Simulation summary

When Ge-II is calculated with r2SCAN meta-GGA (remark: doubtful: it includes the strain energy of another functional's geometry), the total energy per atom referenced to the hexagonal diamond (lonsdaleite) phase is 335.4 meV atom⁻¹.